Calculated properties

At the mBEEF level, a substitutional Ge impurity at the Al site (next to 2 As and 2 P) in Al₃PAs₂ [I4̄m2] (1 out of 15) shows a substitution energy E_sub of 2.4 eV.
At the PET-MAD-S 1.6 (machine-learned potential) level, a substitutional Bi impurity at the Ge site (site 1 of 4) in Ge₄Si₅C₃ [P3m1] (1 out of 12) shows a substitution energy E_sub of 1.6 eV.
According to r²SCAN, Se substituting for Cl (site 1 of 2) in KNa2YCl6 [R3] (1 in 18) has a substitution energy E_sub of 3.1 eV.
According to MS0, a substitutional Tl impurity at the In site in Ga₂In₂Mg₇ [C2/m] (1 out of 6) (remark: doubtful: it includes the strain energy of another functional's geometry) has a substitution energy E_sub of 0.0 eV.
At the PET-MAD-S 1.6 (machine-learned potential) level, a substitutional Se impurity at the Sb site in CuMgSb [Cmc2₁] (1 out of 8) shows a substitution energy E_sub of -0.3 eV.
At the SOGGA11 level, Ti substituting for In in MgAg2InF7 [Imma] (1 in 4) (remark: doubtful: it includes the strain energy of another functional's geometry) shows a substitution energy E_sub of -2.8 eV.
At the PET-MAD-S 1.6 (machine-learned potential) level, a substitutional Mo impurity at the vanadium site in V₂ZrB₂ [I4/mmm] (1 out of 10) shows a substitution energy E_sub of 0.3 eV.
At the r²SCAN level, a substitutional Ge impurity at the Ga site in GaZn₂AgSe₄ [Pm] (1 out of 4) shows a substitution energy E_sub of 1.7 eV.
According to HSE06, Mg substituting for Zn in AuZnGe [F-43m] (1 in 8) has a substitution energy E_sub of -0.7 eV.
At the LDA level, a substitutional Pb impurity at the Ag site (site 2 of 4) in AlAg [Fmm2] (1 out of 12) (remark: doubtful: it includes the strain energy of another functional's geometry) shows a substitution energy E_sub of 1.4 eV.
At the PBEsol level, a substitutional Ti impurity at the Zr site in ZrScP₂ [R3̄m] (1 out of 7) shows a substitution energy E_sub of 0.7 eV.
According to vdW-DF-cx, a substitutional Sn impurity at the Ga site in GaIr₂Ti [P4/mmm] (1 out of 8) (remark: doubtful: it includes the strain energy of another functional's geometry) has a substitution energy E_sub of 1.0 eV.
At the HSE06 level, a substitutional Sn impurity at the Mg site (next to 10 Mg and 2 Ni) in NiMg₅ [P6̄2m] (1 out of 30) (remark: doubtful) shows a substitution energy E_sub of -0.6 eV.
At the LDA level, a substitutional Sn impurity at the P site in Cu₃PSe₄ (copper selenophosphate) [Pmn2₁] (1 out of 4) (remark: doubtful: it includes the strain energy of another functional's geometry) shows a substitution energy E_sub of -0.7 eV.
At the WC level, Hf substituting for Ta in TaRuPd2 [P4/mmm] (1 in 8) (remark: doubtful: it includes the strain energy of another functional's geometry) shows a substitution energy E_sub of -0.9 eV.
At the SevenNet-0 (machine-learned potential) level, a substitutional Mn impurity at the vanadium site in CoV₃ [Pm3̄n] (1 out of 24) shows a substitution energy E_sub of -0.1 eV.
According to r2SCAN+SOC, Pd substituting for Pt (12-fold site) in SrPt3P [C2/m] (1 in 18) (remark: doubtful: it includes the strain energy of another functional's geometry) has a substitution energy E_sub of -0.1 eV.
According to PET-OMat-S (machine-learned potential), Rh substituting for Co in Mn2CoAl [P4mm] (1 in 8) has a substitution energy E_sub of -0.4 eV.
At the r2SCAN+D3(BJ) level, S substituting for O (site 1 of 3) in LiBa5Nb4O15 [R-3m] (1 in 15) shows a substitution energy E_sub of 3.7 eV.
According to PBEsol, a substitutional As impurity at the Ge site (4-fold site) in Pt₂YGe₂ [Cmme] (1 out of 12) has a substitution energy E_sub of 0.3 eV.
According to PBEsol, a substitutional Al impurity at the Zn site in MnZn₂AgS₄ [I4̄2m] (1 out of 8) has a substitution energy E_sub of -1.2 eV.
According to MACE-MPA-0 (machine-learned potential), a substitutional Br impurity at the S site (next to 1 Cu and 3 Sc) in CuSc₄YS₈ [R3m] (1 out of 16) has a substitution energy E_sub of 0.0 eV.
According to PBEsol, Sn substituting for In (site 3 of 3) in La3In5 [Cmcm] (1 in 20) has a substitution energy E_sub of -0.6 eV.
At the r²SCAN level, Pd substituting for Ag in Au2AgSn [P4/mmm] (1 in 8) shows a substitution energy E_sub of -0.5 eV.
According to HSE06, P substituting for C (next to 3 Mo and 1 Si) in MoSi2C3 [P63mc] (1 in 24) (remark: doubtful: it includes the strain energy of another functional's geometry) has a substitution energy E_sub of -0.6 eV.
At the PBEsol level, a substitutional Si impurity at the Bi site in Al₂BiLaO₆ [Imm2] (1 out of 4) shows a substitution energy E_sub of -0.2 eV.
At the PBEsol level, Ru substituting for Sn in L12 Ni3Sn [Pm-3m] (1 in 8) shows a substitution energy E_sub of 1.9 eV.
At the WC level, a substitutional Cl impurity at the S site (next to 3 W) in a sheet of SnW₂TaS₈ (1 out of 32) (remark: doubtful: it includes the strain energy of another functional's geometry) shows a substitution energy E_sub of 0.2 eV.
According to PBEsol, a substitutional Au impurity at the K site in LaKO₂ [P6₃/mmc] (1 out of 8) has a substitution energy E_sub of 2.7 eV.
According to PBEsol, a substitutional Y impurity at the Hf site in NiHfP [Pnma] (1 out of 8) has a substitution energy E_sub of 0.2 eV.
According to PET-OMAD-S (machine-learned potential), Mg substituting for Bi in LaCu2BiO2Te2 [P4mm] (1 in 4) has a substitution energy E_sub of -2.3 eV.
According to PBEsol, Pb substituting for Ag in MgAg2SnSe4 [I-42m] (1 in 10) has a substitution energy E_sub of 0.4 eV.